First-principles data

With DFT-r2SCAN, we obtain for ScHfAu4 [P4/mmm] a density of states at the Fermi energy of 0.22 per eV per atom.
With rev-vdW-DF2, we obtain for AgTi4 [No. 166] a DOS within ~0.2 eV of EF of 1.390 states/eV per atom.
With r2SCAN+rVV10, we obtain for Sr3AlO [No. 221] a plasma frequency ωp of 2.09 eV, an rms band velocity at the Fermi level of 3.46 ×10⁵ m/s and a resistivity–mean free path product (ρλ) of 43.7 ×10⁻¹⁶ Ω m².
Calculations on the (101) surface of Ta3Mo2Fe [P4/mmm] (9.0 Å film) with DFT-r2SCAN yield a mean nearest-neighbour distance of 2.641 angstrom, a film thickness measured between the outermost atomic centers of 7.723 angstrom and a minimum distance between any two atoms of 2.559 angstrom.